{"formula": "Cu2O6PtW", "sg": "R-3", "xc": "DFT-PBEsol", "unit cell volume (hexagonal axes, 30 atoms) [Å³]": 315.8, "volume per atom [Å³]": 10.53}
{"formula": "AlAsGaP", "sg": "R3m", "xc": "GFN1-xTB (tight binding)", "unit cell volume (hexagonal axes) [Å³]": 266.4, "number of atoms in the cell": 12}
{"formula": "ordered Zn0.25Hg0.75Te", "sg": "P-43m", "xc": "DFT-PBEsol", "cell volume V (8 atoms) [Å³]": 262.5, "volume per atom [Å³]": 32.81}
{"formula": "face-centered cubic palladium", "xc": "DFT-r2SCAN", "volume of the conventional unit cell (4 atoms) [Å³]": 59.75, "volume per atom [Å³]": 14.94}
{"formula": "Bi4Nb3S24Ta9", "sg": "P-62m", "xc": "DFT-HSE06", "unit cell volume [Å³]": 820.0, "number of atoms in the cell": 40, "volume per atom [Å³]": 20.50}
{"formula": "LiSn", "sg": "Pm-3m", "xc": "DFT-r2SCAN", "unit cell volume (2 atoms) [Å³]": 40.10, "volume per atom [Å³]": 20.05}
{"formula": "SnGeO4", "sg": "I-4", "xc": "DFT-r2SCAN", "unit cell volume [Å³]": 225.7, "number of formula units Z": 2}
{"formula": "V3Co", "sg": "Pm-3n", "xc": "BLYP", "volume of the unit cell (8 atoms) [Å³]": 103.9}
{"formula": "Ba2AgAs", "sg": "Fm-3m", "xc": "r²SCAN+rVV10", "volume of the unit cell (Z = 4) [Å³]": 506.1}
{"formula": "Al6PtSr", "sg": "P4/mmm", "xc": "DFT-r2SCAN", "cell volume V (Z = 1) [Å³]": 159.6, "volume per atom [Å³]": 19.95}
{"formula": "Br6Mg2Tl", "sg": "P-1", "xc": "r²SCAN+rVV10", "unit-cell volume (18 atoms) [Å³]": 520.4, "volume per atom [Å³]": 28.91}
{"formula": "CGe2Si3", "sg": "P3m1", "xc": "DFT-PBE", "unit cell volume [Å³]": 107.8, "number of formula units Z": 1}
{"formula": "Ba2CaNa3P2Sb", "sg": "Amm2", "xc": "DFT-PBEsol", "unit cell volume [Å³]": 496.6, "number of atoms in the cell": 18}
{"formula": "AsFrZn", "sg": "P-6m2", "xc": "vdW-DF-cx", "unit cell volume (Z = 1) [Å³]": 92.82}
{"formula": "Br4FrRb3", "sg": "Cmmm", "xc": "r²SCAN+D3(BJ)+SOC", "conventional cell volume [Å³]": 688.9, "number of atoms in the cell": 16}
{"formula": "Heusler Fe2SiV", "xc": "DFT-r2SCAN", "conventional cell volume [Å³]": 178.4, "number of formula units Z": 4}
{"formula": "rock-salt strontium telluride", "sg": "Fm-3m", "xc": "MS2", "unit cell volume (Z = 4) [Å³]": 300.0}
{"formula": "GaSr2Zn", "sg": "R3m", "xc": "DFT-r2SCAN", "unit cell volume (hexagonal axes, Z = 3) [Å³]": 420.5}
{"formula": "PdPt2Ta3", "sg": "P4/mmm", "xc": "EAM (force field)", "remark": "doubtful: it relaxed to a cell whose proportions differ from the given one's by over 8%", "volume of the unit cell [Å³]": 99.67, "number of formula units Z": 1}
{"formula": "NaMnBeGe2", "sg": "P4/nmm", "xc": "DFT-r2SCAN", "volume of the unit cell (10 atoms) [Å³]": 170.8}
{"formula": "1T-LiTiS2", "sg": "P-3m1", "xc": "PET-OMat-S (machine-learned potential)", "unit cell volume (Z = 1) [Å³]": 63.79}
{"formula": "NiAlO2", "sg": "C2/m", "xc": "DFT-r2SCAN", "volume of the unit cell [Å³]": 156.2, "number of formula units Z": 4, "volume per atom [Å³]": 9.760}
{"formula": "Sr8Ti5Re3O24", "sg": "P4/m", "xc": "r²SCAN+U", "unit cell volume (Z = 1) [Å³]": 486.8}
{"formula": "Mo2H", "sg": "I41/amd", "xc": "DFT-PBEsol", "unit cell volume (Z = 8) [Å³]": 263.7}